Simulation summary

Formula, Theory, Remark, Result
bilayer with SnSe2 on top of InSe, r²SCAN+rVV10 with HSE06 band edges, this method failed a lab check: barrier for holes, valence band offset E_v(InSe) − E_v(SnSe2) 0.0160 eV
bilayer with PtSSe on top of MgPSe3, r²SCAN+rVV10 with HSE06 band edges, this method failed a lab check: barrier for holes, valence band offset E_v(MgPSe3) − E_v(PtSSe) -0.632 eV
PtSeTe on MoTe2, r²SCAN+rVV10 with HSE06 band edges, this method failed a lab check: barrier for holes, valence band offset E_v(MoTe2) − E_v(PtSeTe) -0.302 eV
bilayer with CdPSe3 on top of GeSe, r²SCAN+rVV10 with HSE06 band edges, this method failed a lab check: barrier for holes, valence band offset E_v(GeSe) − E_v(CdPSe3) 1.22 eV
bilayer with HfSSe on top of WSTe, r²SCAN+rVV10 with HSE06 band edges, "unreliable, as it has next to no gap; this method failed a lab check: barrier for holes", valence band offset E_v(WSTe) − E_v(HfSSe) 1.25 eV
bilayer with PtTeS on top of ZrNBr, r²SCAN+rVV10 with HSE06 band edges, this method failed a lab check: barrier for holes, valence band offset E_v(ZrNBr) − E_v(PtTeS) -0.515 eV
MgBr2 on phosphorene, r²SCAN+rVV10 with HSE06 band edges, this method failed a lab check: barrier for holes, valence band offset E_v(phosphorene) − E_v(MgBr2) 2.68 eV